Computed values

WC run on Cs2Sn2Br3Cl2I [#38] (remark: doubtful: it includes the strain energy of another functional's geometry) finished: mixing energy relative to Cs2Sn2Cl5I and Cs2Sn2Br5I in the Amm2 structure = 2.280 meV/atom